{"compound": "La5Ti2O12", "space_group": "C2/m, #12", "method": "r2SCAN", "remark": "has imaginary modes", "softest phonon mode frequency (negative if unstable) [1/cm]": -87}
{"compound": "La3Co2ScO9", "space_group": "P-3m1, #164", "method": "r²SCAN+U", "remark": "has imaginary modes", "softest phonon mode frequency (negative if unstable) [1/cm]": -185, "highest lattice vibrational frequency [1/cm]": 824}
{"compound": "Ba2SrWO6", "space_group": "C2/m, #12", "method": "r2SCAN", "remark": "has imaginary modes", "softest phonon mode frequency (negative if unstable) [1/cm]": -21, "highest lattice vibrational frequency [1/cm]": 814}
{"compound": "Ti6Ga2C", "space_group": "P4/mmm, #123", "method": "r2SCAN", "remark": "has imaginary modes", "softest phonon mode frequency (negative if unstable) [1/cm]": -21, "highest lattice vibrational frequency [1/cm]": 694}